Simulation summary

interface of SrZrO3 with YxBi1−xLuO3 (x = 0.5) on a (001) Ca0.5Pb0.5SnO3 substrate | a dielectric-dependent hybrid + spin-orbit coupling (remark: this method failed a lab check: barrier for electrons) | electron barrier from the first layer into the second: -0.138 eV
interface of InAs1−xSbx (x = 0.375) with InxAl1−xAs (x = 0.8125) on a (001) GaSb substrate | HSE06 + spin-orbit coupling (remark: a layer has next to no gap) | electron barrier from the first layer into the second: 0.078 eV | hole barrier from the first layer into the second: 0.447 eV | calculated first layer's gap: 0.022 eV | calculated second layer's gap: 0.548 eV
interface of HgxCd1−xS (x = 0.0625) with ZnxMg1−xSe (x = 0.3125) on a (001) InP substrate | HSE06 + spin-orbit coupling | electron barrier from the first layer into the second: 1.008 eV | hole barrier from the first layer into the second: 0.026 eV | calculated first layer's gap: 1.961 eV | calculated second layer's gap: 2.995 eV
interface of SrZrO3 with LaGaxIn1−xO3 (x = 0.5) on a (001) LaGa0.5In0.5O3 substrate | a dielectric-dependent hybrid + spin-orbit coupling (remark: this method failed a lab check: barrier for electrons) | electron barrier from the first layer into the second: 0.009 eV
interface of SrxCa1−xTiO3 (x = 0.5) with KTaO3 on a (001) AgNbO3 substrate | a dielectric-dependent hybrid + spin-orbit coupling (remark: this method failed a lab check: barrier for electrons) | electron barrier from the first layer into the second: -0.236 eV
interface of Si1−xGex (x = 0.96875) with AlAs1−xSbx (x = 0.125) on a (110) GaAs substrate | HSE06 + spin-orbit coupling (remark: this method failed a lab check: barrier for electrons) | electron barrier from the first layer into the second: -0.063 eV
interface of AlAs1−xPx (x = 0.8125) with AlxGa1−xP (x = 0.3125) on a (001) GaP substrate | HSE06 + spin-orbit coupling | electron barrier from the first layer into the second: 0.428 eV | hole barrier from the first layer into the second: -0.240 eV | calculated first layer's gap: 2.029 eV | calculated second layer's gap: 2.218 eV
interface of AlxGa1−xP (x = 0.125) with AlxGa1−xP (x = 0.875) on a (001) Al0.125Ga0.875P substrate | HSE06 + spin-orbit coupling | electron barrier from the first layer into the second: -0.471 eV | hole barrier from the first layer into the second: 0.442 eV | calculated first layer's gap: 2.239 eV | calculated second layer's gap: 2.210 eV
β-In0.25Ga1.75O3/β-Al0.5In0.5GaO3 on β-Ga2O3(010) | a dielectric-dependent hybrid + spin-orbit coupling | electron barrier from the first layer into the second: 0.102 eV | calculated first layer's gap: 4.846 eV | calculated second layer's gap: 4.691 eV
interface of AlxGa1−xN (x = 0.4375) with AlxGa1−xN (x = 0.6875) on a (0001) GaN substrate | HSE06 + spin-orbit coupling | electron barrier from the first layer into the second: 0.319 eV | calculated first layer's gap: 4.003 eV | calculated second layer's gap: 4.447 eV
interface of GaAs1−xPx (x = 0.625) with Al0.375Ga0.625As0.0625P0.9375 on a (001) GaP substrate | HSE06 + spin-orbit coupling | electron barrier from the first layer into the second: -0.216 eV | hole barrier from the first layer into the second: 0.472 eV | calculated first layer's gap: 1.890 eV | calculated second layer's gap: 2.146 eV
interface of Si1−xGex (x = 0.8125) with Si on a (110) Si0.875Ge0.125 substrate | HSE06 + spin-orbit coupling | electron barrier from the first layer into the second: -0.227 eV | hole barrier from the first layer into the second: 0.818 eV | calculated first layer's gap: 0.497 eV | calculated second layer's gap: 1.09 eV